When KCu3S2 (space group C2/m) is calculated with r2SCAN, the electron band mass is 0.32 m0.
When C13H11N3O2 (space group P-1) is calculated with r2SCAN+rVV10, the electron band mass is 3.20 m0.
We ran r2SCAN+rVV10 on C5H4Br2CuN (space group P21/c) and found that its electron band mass is 12.00 m0.
We ran PBEsol on chalcopyrite CuGaS2 (space group I-42d) (-2% uniaxial strain along [110]) and found that its electron band mass is 0.12 m0. Experimentally, unstrained CuGaS2 (I-42d) has an electron mass of 0.13 m_e (phase-shift-difference).
When C8H12CuN2O8S2 (space group P21/c) is calculated with r2SCAN+rVV10, the electron band mass is 23.00 m0.
When KAuH3 (space group I4/mmm) is calculated with r2SCAN, the electron band mass is 0.33 m0.
We ran r2SCAN+U on LiMo2O6Ta (space group R3) and found that its electron band mass is 5.80 m0.
We ran OFR2 on Au2CuTe4V (space group P-42m) and found that its electron band mass is 1.58 m0.
We ran SOGGA11 on MoN2Zn (space group P63/mmc) and found that its electron band mass is 0.56 m0.
When T′-praseodymium cuprate (space group I4/mmm) is calculated with r2SCAN, the electron band mass is 0.80 m0.
When promethium fluoride (space group I4/mmm) is calculated with r2SCAN, the electron band mass is 0.56 m0.
We ran MS-PBEl on BrI2K3 (space group Imm2) and found that its electron band mass is 0.50 m0.
When Cd3STe2 (space group Imm2) (-3% biaxial strain in (001), no Poisson relaxation) is calculated with r2SCAN+rVV10, the electron band mass is 0.11 m0.
We ran r2SCAN on AgHgKS2 (space group C2/m) (+3% biaxial strain in (010), no Poisson relaxation) and found that its electron band mass is 0.23 m0.
When GaInNa2Se4 (space group I-4) is calculated with OFR2, the electron band mass is 0.23 m0.
We ran TASK on filled β-cristobalite-type CsN2Ta and found that its electron band mass is 0.38 m0.